With DFT (r2SCAN), we obtain for tetragonal Rh5Zn2Sn (space group I4/mmm) an average partial charge on rhodium by Bader partitioning of -0.35 e, an average partial charge on zinc by Bader partitioning of 0.42 e and an average partial charge on tin by Bader partitioning of 0.93 e.
With DFT (r2SCAN), we obtain for orthorhombic Pt3AuO6 (space group Cmmm) an electronic density of states at the Fermi level N(EF) of 0.15 per eV per atom.
Calculations on monoclinic LiPb2IO6 (space group C2/m) with r2SCAN shifted to the HSE06 gap yield a direct absorption edge (α = 1 μm⁻¹) of 4.35 eV, a calculated absorption edge offset above Eg of 0.24 eV, a direct absorption edge (α = 10 μm⁻¹) of 4.72 eV, a 589 nm absorption coefficient due to k-conserving transitions of 0.00 per μm and an ideal solar cell efficiency η (thickness L = 0.5 μm, direct absorption) of 0.0 %.
Calculations on 1L-ScOBr/1L-SnS with r2SCAN+rVV10 with HSE06 band edges yield a conduction band offset of ScOBr with respect to SnS of -0.349 eV.
With r2SCAN+U+rVV10, we obtain for monoclinic MnNp2Cl8 (space group C2/m) a Vzz at the Mn nucleus of 2.17 ×10²¹ V/m², a quadrupole asymmetry parameter for manganese of 0.22, a magnitude of the Mn quadrupole coupling constant of 17.4 MHz and a highest ν_NQR(Mn) of 5.16 MHz.
With SevenNet-0 (machine-learned potential), we obtain for the neutral F_{i} defect in trigonal Sn2GeS2Se4 (space group P3m1) (36-atom supercell, elemental reference states) (remark: doubtful: it includes the strain energy of another functional's geometry) a formation energy of -1.71 eV.
Calculations on the neutral V_{Ti} defect (site 1 of 2) in hexagonal Ti3FePd12 (space group P-6m2) (48-atom supercell, elemental reference states) with PET-OMat-S (machine-learned potential) yield a formation energy of 3.31 eV.
With r2SCAN+rVV10, we obtain for orthorhombic CdSnS2 (space group Amm2) a DOS near EF (about ±0.2 eV) of 0.151 states/eV per atom and a mean Fermi velocity ⟨vF⟩ of 3.787 10⁵ m/s.